Calculated properties

CuRhSe4Sn (Imma), for T = 600 K; DFT-r2SCAN; lattice thermal conductivity κL 2.3 W/m-K; isotope-pure lattice thermal conductivity (LTC) 2.3 W/m-K; lattice thermal conductivity at a grain size of 100 nm 1.5 W/m-K; lattice thermal diffusivity 1.2 mm²/s; CV per unit volume 1.88 MJ/(m³ K); anharmonic linewidth/frequency (heat-capacity-weighted, %) 4.7
SrNiTeO6 (P312), at 600 K; r²SCAN+U; κ_lat (a axis) 6.1 W/m-K; κL,b 6.1 W/m-K; κph ∥ c 2.9 W/m-K
hexagonal-diamond Ge (P63/mmc), at 300 K; DFT-r2SCAN; κ_lat (a axis) 52 W/m-K; κL,b 52 W/m-K; κph ∥ c 45 W/m-K [experiment: Ge (Fd-3m): thermal conductivity = 63 W/(m K) (300 K, lattice part); Ge (fcc, Fd-3m): thermal conductivity = 63 W/(m K) (293 K)]
CuLa2OP2 (C2/m), for T = 600 K; DFT-r2SCAN; κ_lat (a axis) 1.8 W/m-K; κL,b 3.6 W/m-K; κph ∥ c 2.0 W/m-K
Rh2O3(III)-type In2O3, for T = 600 K; DFT-r2SCAN; lattice thermal conductivity κL 4.7 W/m-K; isotope-pure lattice thermal conductivity (LTC) 4.7 W/m-K; lattice thermal conductivity at a grain size of 100 nm 3.4 W/m-K; lattice thermal diffusivity 1.5 mm²/s; CV per unit volume 3.11 MJ/(m³ K); anharmonic linewidth/frequency (heat-capacity-weighted, %) 4.3
CaSiSr (Pnma), for T = 300 K; DFT-r2SCAN; κ_lat (a axis) 2.3 W/m-K; κL,b 2.6 W/m-K; κph ∥ c 2.5 W/m-K
Ag2Ta4O11 (R-3c), at 300 K; DFT-r2SCAN; lattice thermal conductivity κL 1.5 W/m-K; isotope-pure lattice thermal conductivity (LTC) 1.5 W/m-K; lattice thermal conductivity at a grain size of 100 nm 1.5 W/m-K; lattice thermal diffusivity 0.57 mm²/s; CV per unit volume 2.67 MJ/(m³ K); anharmonic linewidth/frequency (heat-capacity-weighted, %) 7.4
brownmillerite-type Fe2O5Sr2 (Ima2), for T = 300 K; r²SCAN+U; lattice thermal conductivity κL 2.2 W/m-K; isotope-pure lattice thermal conductivity (LTC) 2.2 W/m-K; lattice thermal conductivity at a grain size of 100 nm 1.7 W/m-K; lattice thermal diffusivity 0.87 mm²/s; CV per unit volume 2.50 MJ/(m³ K); anharmonic linewidth/frequency (heat-capacity-weighted, %) 8.0
MoO4Zr (C2/m), for T = 600 K; r²SCAN+U; lattice thermal conductivity κL 9.5 W/m-K; isotope-pure lattice thermal conductivity (LTC) 9.6 W/m-K; lattice thermal conductivity at a grain size of 100 nm 7.1 W/m-K; lattice thermal diffusivity 3.0 mm²/s; CV per unit volume 3.13 MJ/(m³ K); anharmonic linewidth/frequency (heat-capacity-weighted, %) 4.0
In6S7 (P2_1/m), for T = 300 K; DFT-r2SCAN; lattice thermal conductivity κL 0.68 W/m-K; isotope-pure lattice thermal conductivity (LTC) 0.68 W/m-K; lattice thermal conductivity at a grain size of 100 nm 0.64 W/m-K; lattice thermal diffusivity 0.41 mm²/s; CV per unit volume 1.66 MJ/(m³ K); anharmonic linewidth/frequency (heat-capacity-weighted, %) 6.0
RbPrS2 (R-3m), at 300 K; r²SCAN+rVV10; lattice thermal conductivity κL 3.7 W/m-K; isotope-pure lattice thermal conductivity (LTC) 3.7 W/m-K; lattice thermal conductivity at a grain size of 100 nm 2.7 W/m-K; lattice thermal diffusivity 2.8 mm²/s; CV per unit volume 1.33 MJ/(m³ K); anharmonic linewidth/frequency (heat-capacity-weighted, %) 1.9
BeCdS2 (I-42d), for T = 600 K; DFT-r2SCAN; lattice thermal conductivity κL 3.9 W/m-K; isotope-pure lattice thermal conductivity (LTC) 4.0 W/m-K; lattice thermal conductivity at a grain size of 100 nm 2.1 W/m-K; lattice thermal diffusivity 1.9 mm²/s; CV per unit volume 2.07 MJ/(m³ K); anharmonic linewidth/frequency (heat-capacity-weighted, %) 2.9
O3-NaO2Rh, for T = 300 K; DFT-r2SCAN; κ_lat (a axis) 54 W/m-K; κL,b 54 W/m-K; κph ∥ c 9.2 W/m-K
ClLuO3Ti (C2/m), for T = 600 K; DFT-r2SCAN; κ_lat (a axis) 2.1 W/m-K; κL,b 3.1 W/m-K; κph ∥ c 1.4 W/m-K
Ag2S6Sc2Ti (P-31m), for T = 300 K; DFT-r2SCAN; lattice thermal conductivity κL 1.1 W/m-K; isotope-pure lattice thermal conductivity (LTC) 1.1 W/m-K; lattice thermal conductivity at a grain size of 100 nm 1.1 W/m-K; lattice thermal diffusivity 0.57 mm²/s; CV per unit volume 1.93 MJ/(m³ K); anharmonic linewidth/frequency (heat-capacity-weighted, %) 7.8
scheelite-type NaO4Tc (I4_1/a), for T = 300 K; DFT-r2SCAN; lattice thermal conductivity κL 0.89 W/m-K; lattice thermal conductivity at a grain size of 100 nm 0.85 W/m-K; lattice thermal diffusivity 0.39 mm²/s; CV per unit volume 2.30 MJ/(m³ K)